r²SCAN run on TlCuHfSeS2 [Cmcm] finished: hole effective mass along the a axis = 0.27 m_0, c-axis hole effective mass = 0.73 m_0, mh* along b = 47 m_0
r2SCAN+rVV10 run on Sr4OI6 [P63mc] finished: hole effective mass in the ab plane = 2.0 m_0, c-axis hole effective mass = 3.1 m_0
r²SCAN run on FrSr2Ta3O10 [P4/mmm] finished: hole effective mass in the ab plane = 2.3 m_0, c-axis hole effective mass = 4.2 m_0
r2SCAN+rVV10 run on InAlP2S8 [P222] finished: mh* along b = 1.4 m_0, hole effective mass along the a axis = 1.8 m_0, c-axis hole effective mass = 1.8 m_0
r2SCAN+rVV10 run on CsBi2Cl7 [Cmmm] finished: c-axis hole effective mass = 0.41 m_0, hole effective mass along the a axis = 0.61 m_0, mh* along b = 0.69 m_0
r2SCAN+rVV10 run on Sr2SnS4 [Pnma] finished: mh* along b = 1.4 m_0, hole effective mass along the a axis = 3.0 m_0, c-axis hole effective mass = 4.6 m_0
r²SCAN run on NdTeF [P4/nmm] finished: hole effective mass in the ab plane = 0.31 m_0, c-axis hole effective mass = 8.6 m_0
r²SCAN run on SrBr2·2H2O [C2/c] finished: hole effective mass at 2° from the c axis = 1.9 m_0, mh* along b = 3.8 m_0, valence-band hole effective mass at an angle of 2° to the reciprocal axis a* = 30 m_0
r²SCAN run on BiCuF6 [R-3] finished: hole effective mass in the ab plane = 0.93 m_0, c-axis hole effective mass = 1.3 m_0
r²SCAN run on CuIn5S8 [P-42m] finished: hole effective mass in the ab plane = 1.8 m_0
r²SCAN run on RbLiCuF6 [Imma] finished: hole effective mass along the a axis = 11 m_0, mh* along b = 14 m_0, c-axis hole effective mass = 34 m_0
r2SCAN+rVV10 run on Al7Se10 [R32] finished: hole effective mass in the ab plane = 23 m_0, c-axis hole effective mass = 2.0 m_0
r2SCAN+rVV10 run on GePO3F [P21/c] finished: hole mass 4° off the ab-plane normal = 1.8 m_0, mh* along b = 1.9 m_0, hole effective mass at 4 degrees from the crystallographic a direction = 8.0 m_0
r²SCAN run on Rb2PtF4 [P4/mmm] finished: c-axis hole effective mass = 0.40 m_0
r2SCAN+rVV10 run on C19H12N2O2 [C2221] finished: hole effective mass along the a axis = 1.7 m_0
r2SCAN+rVV10 run on Na3GaAs2 [Ibam] finished: c-axis hole effective mass = 0.77 m_0, mh* along b = 1.6 m_0, hole effective mass along the a axis = 2.0 m_0